{"formula": "RaO", "sg": "Fm-3m, No. 225", "xc": "r2SCAN+rVV10", "cell volume [Å³]": 185.2, "number of formula units Z": 4}